Simulation summary

Ga2CdPdSr (P4/nmm)
functional: GGA-PBEsol
conventional cell volume (10 atoms): 211.6 Å³

Re2ErSi2 (Pmmn)
functional: r²SCAN
conventional cell volume (10 atoms): 169.7 Å³

MoLi2O4 (I-4)
functional: r²SCAN
conventional cell volume (14 atoms): 185.9 Å³

BeMgGe2P4 (I-4)
functional: PBEsol0
conventional cell volume: 307.7 Å³
number of formula units Z: 2
volume per atom: 19.23 Å³

CuGe10MoTe8Se4 (P3m1)
functional: r2SCAN+rVV10
conventional cell volume: 607.4 Å³
number of formula units Z: 1

Ti5Ba2O9 (Pmm2)
functional: r2SCAN+U
conventional cell volume: 198.9 Å³
number of atoms in the cell: 16

TiHf2Sr3O9 (P-3m1)
functional: revPBE
conventional cell volume: 207.4 Å³
number of formula units Z: 1

InVO3 (R3c)
functional: PET-OMat-S (machine-learned potential)
conventional cell volume (hexagonal axes): 356.3 Å³
number of formula units Z: 6